compound & symmetry & system & method & largest principal value of the r2SCAN BTE lattice thermal conductivity tensor at room temperature [W/(m K)] & directionally averaged lattice thermal conductivity κ_l at room temperature for a monoisotopic composition (Peierls–Boltzmann equation, r2SCAN) [W/(m K)] & 4-phonon to total scattering rate ratio for heat-carrying modes (phonon BTE, r2SCAN, 300 K) [%] & Λ_50 at room temperature (phonon BTE, r2SCAN) [nm] & κ_lat along the a axis at room temperature from the phonon Boltzmann equation in r2SCAN [W/(m K)] & lattice contribution to the thermal conductivity along b at room temperature (Boltzmann transport, r2SCAN meta-GGA) [W/(m K)] \\
\hline
In1 Na1 P2 Sn1 & R3m & temperature: 300 & r2SCAN+rVV10 & 5.60 & 4.44 & 13.6 & 25.7 & 5.60 & 5.60 \\